Q: What does DFT (r2SCAN) give for MgCdAg2Sc2Te6 (space group P1) (remark: doubtful)?
A: The hole effective mass (harmonic mean over directions) is 0.945 m₀.

Task: estimate the rSCAN result for BeAg2GeTe3S (space group P1, no. 1).
Answer: hole effective mass (harmonic mean over directions) 0.235 m₀